CaAgF4 [I4/mcm] by hybrid DFT (HSE06) → calculated Eg (direct) 3.22 eV
trigonal SnCs2F6 [P-3m1] by DFT (r2SCAN) → calculated Eg (direct) 6.65 eV
monoclinic SrSe11O23 [Pc] by hybrid DFT (HSE06) → calculated Eg (direct) 4.71 eV
monoclinic Fe2MnS4 [C2] by DFT (r2SCAN) → calculated Eg (direct) 0.99 eV
rhombohedral Rb2MgC2O6 [R-3m] by DFT (r2SCAN) → calculated Eg (direct) 5.03 eV
orthorhombic VLuO3 [Pnma] by r²SCAN+rVV10 → calculated Eg (direct) 0.35 eV
cubic ordered SrSe0.25S0.75 [Pm-3m] by hybrid DFT (HSE06) → calculated Eg (direct) 3.35 eV, mass per unit volume 3.85 g/cc, ΔE vs. competing phases 11 meV/atom
orthorhombic PmO4N [Pmmn] by hybrid DFT (HSE06) (remark: 4f levels left out) → calculated Eg (direct) 3.96 eV